- monoclinic V-Mo compound V$_{8}$Mo$_{3}$ (C2/m, No. 12): r2SCAN meta-GGA unit cell volume 304.7 Å³, number of formula units Z 2, volume per atom 13.85 Å³
- cubic magnesium hafnium fluoride MgHfF$_{6}$ (Fm$\bar{3}$m, No. 225): r2SCAN+rVV10 unit cell volume (Z = 4) 498.6 Å³, volume per atom 15.58 Å³
- tetragonal La$_{5}$SiTe$_{4}$ (I4/m, No. 87): DFT (PBEsol) unit cell volume 640.3 Å³, number of atoms in the cell 20
- tetragonal Mn-Pt-Fe compound MnPt$_{5}$Fe$_{2}$ (I4/mmm, No. 139): DFT (PBEsol) (remark: not the ground state) unit cell volume 225.3 Å³, number of atoms in the cell 16, volume per atom 14.08 Å³
- rhombohedral sodium mercury phosphide Na$_{4}$HgP$_{2}$ (R$\bar{3}$m, No. 166): r2SCAN meta-GGA unit cell volume (hexagonal axes, 21 atoms) 545.2 Å³
- Nb4P3N (P63/mmc): r2SCAN+rVV10 unit cell volume 234.4 Å³, number of atoms in the cell 16, volume per atom 14.65 Å³
- tetragonal Co-Cu-Al compound CoCuAl$_{3}$ (I4mm, No. 107): PET-OMat-S (machine-learned potential) (remark: doubtful: it relaxed to a cell whose proportions differ from the given one's by over 8%) unit cell volume (Z = 2) 133.3 Å³
- Pb3(B3O7)(NO3) (Pnma): optB86b-vdW unit cell volume (68 atoms) 924.1 Å³